PBEsol gives Cs4LiFeBr8 (P4/mmm) a unit cell volume of 596.3 Å³ and a number of atoms in the cell of 14.
r2SCANh predicts that Sn2Ca2Si3O12 (I41/acd, no. 142) has a conventional cell volume (152 atoms) of 1795 Å³ and a volume per atom of 11.81 Å³.
LDA gives NbPt2 (Fd-3m) a unit cell volume of 386.3 Å³ and a number of atoms in the cell of 24.
MACE-MPA-0 (machine-learned potential) gives W2YB6 (P6/mmm, no. 191) a cell volume of 85.98 Å³, a number of formula units Z of 1 and a volume per atom of 9.554 Å³.
PBEsol gives Y2CsBr7 (Cmmm, no. 65) a volume of the conventional unit cell of 700.9 Å³ and a number of atoms in the cell of 20.
SevenNet-0 (machine-learned potential) gives AlIn3P2As2 (C2, no. 5) a unit cell volume of 419.3 Å³ and a number of atoms in the cell of 16.
r²SCAN gives AlPO4 (P-1) a cell volume V (Z = 2) of 145.3 Å³.
PBEsol gives InBAs2 (P-4m2, no. 115) a unit-cell volume of 80.31 Å³ and a number of formula units Z of 1.
r2SCAN+U gives FeMoF6 (Imma) a unit cell volume (Z = 4) of 610.6 Å³.
r2SCAN+rVV10 gives CdAgTlCl6 (P-31c, no. 163) a cell volume V (Z = 2) of 448.4 Å³.
MACE-MPA-0 (machine-learned potential) gives BiScO3 (P-3m1, no. 164) a volume of the conventional unit cell of 136.8 Å³, a number of formula units Z of 2 and a volume per atom of 13.68 Å³.
r²SCAN gives FeNd2BaS5 (I4/mcm, no. 140) a unit cell volume (Z = 4) of 840.2 Å³ and a volume per atom of 23.34 Å³.
MACE-MPA-0 (machine-learned potential) predicts that MnCoZn2 (P4/mmm) has a unit cell volume (Z = 1) of 52.22 Å³.
PET-OMat-S (machine-learned potential) predicts that Rh2CeB2C (I4/mmm, no. 139) has a unit cell volume (12 atoms) of 151.3 Å³.
r²SCAN predicts that cubic BAs (F-43m) has a unit cell volume of 109.5 Å³, a number of formula units Z of 4 and a volume per atom of 13.68 Å³.
HSE06+D3(BJ) gives PtHf2S5Se (P3m1, no. 156) a volume of the unit cell of 182.4 Å³ and a number of formula units Z of 1.